- (10-12) Ca1 Nb2 O6 surface in P-3: r2SCAN surface energy 0.84 J m-2
- Zr3NbCo8 in R3m, (02-21) surface: r2SCAN surface energy 2.45 J m-2
- (102) chalcopyrite Ga0.5Al0.5As surface, terminated by GaAlAs2 over GaAlAs2: r2SCAN surface energy 0.79 J m-2
- (101) Ag1 Al1 Cu1 Fe1 Te4 surface in Pmm2: r2SCAN+rVV10 (remark: may be polar) surface energy 0.45 J m-2
- (20-1) N4 Sc1 Zr5 surface in C2/m, terminated by half a plane of Zr over Zr and 2 N: r2SCAN surface energy 2.38 J m-2
- (011) alpha-PbO2-type ZnF2 surface, terminated by F over Zn: r2SCAN surface energy 0.76 J m-2
- (011) Ag2 Cr1 Te4 surface in Imma, terminated by half a plane of Ag over Ag and 2 Te: r2SCAN+rVV10 surface energy 0.35 J m-2
- (110) Al2 Bi1 P1 surface in I-42d: r2SCAN+rVV10 surface energy 0.79 J m-2
- Ag2PbBeS4 in I-4, (114) surface: r2SCAN+rVV10 (remark: may be polar) surface energy 0.56 J m-2
- (0001) Cs1 P3 Pa2 surface in P-3m1, another cut: r2SCAN surface energy 0.77 J m-2
- (001) Sb1 Se2 surface in C2/m: r2SCAN surface energy 0.07 J m-2
- MgHg4O5 in P3m1, (10-12) surface: r2SCAN+rVV10 (remark: perhaps lowered by a distortion) surface energy 0.84 J m-2
- (10-12) As5 La2 Li9 surface in P63mc: r2SCAN (remark: perhaps lowered by a distortion) surface energy 0.82 J m-2
- (11-20) Mo3 Ti2 surface in R-3m, 13.2 Å film: BEEF-vdW (remark: doubtful: it includes the strain energy of another functional's geometry) surface energy 2.44 J m-2
- (1-10) Bi2 O32 Sn23 Sr7 surface in P1: r2SCAN surface energy 0.36 J m-2
- (110) Cl6 Fr2 Ni1 surface in Fm-3m, 7.3 Å film: PET-MAD-S 1.6 (machine-learned potential) surface energy 0.19 J m-2
- (130) Ga1 N4 P1 Si1 surface in Cc: r2SCAN (remark: may be polar) surface energy 2.33 J m-2
- (111) In1 Sc1 Zn1 surface in F-43m: r2SCAN surface energy 1.14 J m-2
- (210) Mo1 Sn2 Th1 surface in Pnma: r2SCAN+rVV10 surface energy 0.93 J m-2
- (0001) N1 Ti6 surface in R-3: r2SCAN surface energy 2.44 J m-2
- (11-20) C2 Hf1 S2 Sc3 surface in P3m1, 8.5 Å film: HSE06 (remark: doubtful: it includes the strain energy of another functional's geometry) surface energy 1.99 J m-2
- (110) Ag3 Sc2 surface in I4/mmm, 7.4 Å film: PET-OMat-S (machine-learned potential) surface energy 0.99 J m-2
- (110) Cr4 Cu1 S8 V1 surface in Pmma, another cut: r2SCAN surface energy 0.74 J m-2
- Zr8O3N in C2/m, (100) surface: r2SCAN surface energy 1.81 J m-2